HfZr₂Ir₂PdAl₃ in Amm2 by r²SCAN -> ρλ product along the least favorable axis 55.3 ×10⁻¹⁶ Ω m²
LaCe2YS4 in P2/m by r²SCAN -> ρλ product along the least favorable axis 15.9 ×10⁻¹⁶ Ω m²
Ba₂RhIrGe₂ in P4̄m2 by r²SCAN+rVV10 -> ρλ product along the least favorable axis 63.3 ×10⁻¹⁶ Ω m², spin polarization of the current -13 %
Fe3Pt2 in I4/mmm by r²SCAN -> ρλ product along the least favorable axis 18.7 ×10⁻¹⁶ Ω m², spin polarization of the current 66 %
Sc₄Pt₃Ge in R3̄m by r²SCAN -> ρλ product along the least favorable axis 14.5 ×10⁻¹⁶ Ω m²
La2RhSi in P21/m by r²SCAN -> ρλ product along the least favorable axis 36.6 ×10⁻¹⁶ Ω m²
Mg₂NiSn in P6₃/mmc by r²SCAN -> ρλ product along the least favorable axis 37.0 ×10⁻¹⁶ Ω m²
Ti₃Ta₂Ge₃ in P6₃/mcm by r²SCAN -> ρλ product along the least favorable axis 30.4 ×10⁻¹⁶ Ω m²
Mg₁₄NiCu in Amm2 by r²SCAN -> ρλ product along the least favorable axis 16.2 ×10⁻¹⁶ Ω m²
Pd6PtAu5 in Immm by r²SCAN -> ρλ product along the least favorable axis 12.2 ×10⁻¹⁶ Ω m²
Y₈BiSb₃Te₄ in R3̄m by r²SCAN+rVV10 -> ρλ product along the least favorable axis 21.2 ×10⁻¹⁶ Ω m²
TiSnBi in Fddd by r²SCAN -> ρλ product along the least favorable axis 31.6 ×10⁻¹⁶ Ω m²